Simulation summary

Task: estimate the r²SCAN result for Ag2BiNbO6 (R3, no. 146).
Answer: volume of the unit cell (hexagonal axes) 423.6 Å³ and number of formula units Z 3

Task: estimate the r²SCAN result for Ir3PdSi2 (P-4m2).
Answer: volume of the unit cell (6 atoms) 88.86 Å³ and volume per atom 14.81 Å³

Task: estimate the MACE-MPA-0 (machine-learned potential) result for vacancy-ordered double perovskite Cs2WCl6 (Fm-3m).
Answer: volume of the unit cell 1217 Å³ and number of formula units Z 4

Task: estimate the r²SCAN result for BaCuSb (P63/mmc).
Answer: volume of the unit cell (Z = 2) 175.4 Å³

Task: estimate the r2SCAN+rVV10 result for CdMnAl4Se8 (P-4, no. 81).
Answer: volume of the unit cell (14 atoms) 351.5 Å³

Task: estimate the r²SCAN result for Zn2Mn3Cr3VSbS8 (P31m, no. 157).
Answer: volume of the unit cell (Z = 1) 310.9 Å³

Task: estimate the EAM (force field) result for CoPtNi (P3m1, no. 156).
Answer: volume of the unit cell (Z = 1) 36.64 Å³

Task: estimate the r2SCAN+rVV10 result for Mg3SiPN5 (P1, no. 1).
Answer: volume of the unit cell (20 atoms) 213.2 Å³ and volume per atom 10.66 Å³

Task: estimate the PET-MAD-S 1.6 (machine-learned potential) result for K4ZnP2 (R-3m).
Answer: volume of the unit cell (hexagonal axes, Z = 3) 714.2 Å³

Task: estimate the N12 result for TiRh (Pmma, no. 51).
Answer: volume of the unit cell 174.1 Å³ and number of formula units Z 6

Q: What does r2SCAN+rVV10 give for Ni3In2Bi5 (P21/m, no. 11)?
A: The volume of the unit cell (Z = 2) is 482.2 Å³.

Task: estimate the HSE result for CaYB2O6 (R-3, no. 148).
Answer: volume of the unit cell (hexagonal axes, Z = 3) 370.7 Å³ and volume per atom 12.36 Å³

Task: estimate the GGA-PBEsol result for NaAgLu2O4 (I-4m2, no. 119).
Answer: volume of the unit cell (Z = 2) 206.3 Å³

Task: estimate the rev-vdW-DF2 result for La2In2O4I3Br (I4mm, no. 107).
Answer: volume of the unit cell 572.2 Å³ and number of formula units Z 2

Task: estimate the r2SCAN+rVV10 result for C17H11Cl2CuN3 (P-1, no. 2).
Answer: volume of the unit cell (68 atoms) 710.6 Å³ and volume per atom 10.45 Å³

Task: estimate the r²SCAN result for Hf2CoSn2 (C2/m, no. 12).
Answer: volume of the unit cell (Z = 4) 392.4 Å³ and volume per atom 19.62 Å³